Calculated properties

r²SCAN run on CuSnO2 (P63/mmc) finished: volume of the conventional unit cell = 102.4 Å³, number of formula units Z = 2
r2SCAN+D3(BJ) run on AgZn2AlSe4 (I-42m) finished: cell volume V = 372.4 Å³, number of atoms in the cell = 16, volume per atom = 23.27 Å³
HSE06 run on cristobalite-type BPO4 (I-4) finished: unit cell volume = 128.5 Å³, number of atoms in the cell = 12, volume per atom = 10.71 Å³
r²SCAN run on Y4InS3 (Pm-3m) finished: conventional cell volume = 188.0 Å³, number of formula units Z = 1, volume per atom = 23.50 Å³
r2SCAN+rVV10 run on Hf5Co (P4/mmm) finished: unit cell volume (6 atoms) = 118.0 Å³
r²SCAN run on AgCu2Ti (I-4m2) finished: conventional cell volume (Z = 2) = 113.1 Å³, volume per atom = 14.14 Å³
PET-OMat-S (machine-learned potential) run on K2PtS2 (Immm) finished: volume of the conventional unit cell = 250.0 Å³, number of formula units Z = 2
GGA-PBEsol run on In4Ga2As3PSb2 (P1) finished: cell volume V = 332.3 Å³, number of atoms in the cell = 12, volume per atom = 27.70 Å³